DFT results

Compound	Space group	Functional	Result
monoclinic Bi1 Sb1 Te3	C2	WC	conventional cell volume 639.6 Å³; number of atoms in the cell 20
In2Ga2AlSb5	C2221	PBEsol	unit cell volume 1244 Å³; number of formula units Z 4